tetragonal Ta2Ga5 [P4/mbm] by r2SCAN => critical strain at the ideal tensile strength 16 %, ideal tensile strength in the [001] direction 21.1 GPa
CdCr2Te4 [Fd-3m] by r2SCAN => critical strain at the ideal tensile strength 28 %, ideal strength in ⟨100⟩ tension 8.45 GPa